First-principles data

Task: estimate the r²SCAN for the defects, against the other code's G0W0 band edges result for Ba1 O4 Y2 [Pnma, #62].
Answer: p-type Fermi-level pinning energy relative to the G₀W₀ valence band maximum 1.17 eV and n-type pinning energy below the G0W0 conduction band minimum 0.30 eV

Task: estimate the r²SCAN for the defects, against the other code's G0W0 band edges result for O2 Sr1 [Immm, #71].
Answer: p-type Fermi-level pinning energy relative to the G₀W₀ valence band maximum 0.52 eV